Bi3AsTe6 (R3m, rhombohedral), holes | HSE06+SOC | thermopower at 300 K for a doping level of 1e+18 cm⁻³: 95 μV K⁻¹ | thermopower at 300 K for a doping level of 1e+19 cm⁻³: 226 μV K⁻¹ | thermopower at 300 K for a doping level of 1e+20 cm⁻³: 90 μV K⁻¹
La2NiRh (Amm2, orthorhombic) | r²SCAN | C11: 91.9 GPa | C12: 66.5 GPa | C13: 63.7 GPa | C22: 107 GPa | C23: 48.0 GPa | C33: 76.8 GPa
SrP7 (P21/c, monoclinic) | r²SCAN | E_hull: 0.0 meV atom⁻¹ | cohesive energy: 3.61 eV/atom | density: 2.86 g/cm³
ScRh2In (Fm-3m, cubic) | r²SCAN | modulus of rigidity (G): 81.0 GPa | tensile modulus: 209 GPa | Poisson coefficient: 0.29 | density: 9.30 g/cm³ | B: 166 GPa | universal anisotropy factor AU: 0.07
Sc2TiRuAl2 (I4mm) | GGA-PBEsol | bulk modulus K: 114 GPa
Li3Fe2(PO4)3 (R-3, rhombohedral) | r2SCAN+U | isochoric specific heat capacity (298 K): 0.787 J/(g K)
melt-quenched amorphous Ti0.6Zr0.25Al0.15O1.93 | r2SCAN+rVV10 (remark: a learned potential made the glass) | density: 4.31 g/cm³
β-Si3N4, O interstitial defect neighboring Si-site C | HSE (remark: C_Si–O_i(+2) can rearrange into a lower defect; C_Si–O_i can rearrange into a lower defect; the host may rearrange around C_Si–O_i(+2)) | binding energy of the complex (energy released on pairing) for C_Si^+ + O_i^+ ⇌ (C_Si–O_i)^2+: 1.19 eV